Calculations on HfZrTi2O8 (C222) with PET-OMAD-S (machine-learned potential) yield a volume of the unit cell of 303.4 Å³ and a number of formula units Z of 2.
Calculations on Pb2YSbO6 (C2) with r2SCAN meta-GGA yield a unit-cell volume of 869.4 Å³ and a number of formula units Z of 6.